Calculated properties

When KTcP (potassium technetium phosphide) [P4/nmm] is calculated with r²SCAN+rVV10, the L* is 57, the CIELAB a* is 3, the b* (CIELAB color) is -4 and the metric chroma C*_ab is 5.

We ran DFT (r2SCAN) on Y3ZnAl3Ge2 (yttrium zinc aluminum germanide) [P-62m] and found that its EFG V_zz (Al) is 0.70 ×10²¹ V/m², its Al quadrupolar asymmetry parameter η_Q is 0.32, its abs(C_Q) for Al is 2.47 MHz, its highest NQR transition frequency for Al is 0.726 MHz, its EFG V_zz (Ge) is -8.91 ×10²¹ V/m² and its Ge quadrupolar asymmetry parameter η_Q is 0.00.

When MgPd2O3 (magnesium palladium oxide) [C2/m] (with the lattice vectors of MgNi2O3) is calculated with DFT (r2SCAN), the average nearest-neighbor distance ⟨d_NN⟩ is 1.996 Å and the average nearest-neighbor distance at the 6-coordinate Pd site is 2.163 Å.

We ran hybrid DFT (HSE06) on CuGa2PS2 [I-4m2] and found that its calculated minimum vertical band gap is 1.641 eV.

When BaMnSn2F8 (barium manganese tin fluoride) [P-1] is calculated with r²SCAN+U+rVV10, the density-of-states mass m_d* for holes is 13 m0, the VB effective density of states at room temperature is 1.1e+21 cm^-3 and the VB1–VB2 splitting in the spin channel of the VBM is 0.18 eV.

When ZrTiSi2Se2 [P4mm] is calculated with DFT-PBEsol, the Voigt–Reuss–Hill shear modulus is 83.95 GPa, the Hill-averaged Young's modulus is 204.3 GPa, the stiffness matrix element C11 is 239.9 GPa, the stiffness matrix element C12 is 78.34 GPa, the stiffness matrix element C13 is 79.20 GPa and the stiffness matrix element C33 is 152.9 GPa.

When AuAlTe2 (gold aluminum telluride) [Ibam] (temperature: 900, bands: hse06, carriers: electrons, doping: 19) is calculated with strained cells' levels (r²SCAN, without spin-orbit coupling), the conduction-band deformation potential is 0.6 eV.

We ran DFT-PBEsol on intermetallic V2Ni4Al3Ga3 [I4/mmm] and found that its volume per atom is 12 Å³/atom.

When Na4FeO4 (sodium iron oxide) [P-1] is calculated with DFT (r2SCAN), the Weiss constant θ is -36 K.

When Cs3SO4Br [P-43m] is calculated with DFT-PBEsol, the enthalpy of formation is -1.8 eV/atom.

We ran DFT (r2SCAN) on MgRuSi (magnesium ruthenium silicide) [I4mm] and found that its Fermi-level density of states is 0.084 per eV per atom.

When C10H8ClMnN3O2 [P-1] is calculated with r²SCAN+rVV10, the hull distance is 225 meV atom⁻¹, the E_coh per atom is 5.12 eV/atom and the mass density is 1.85 g/cm^3.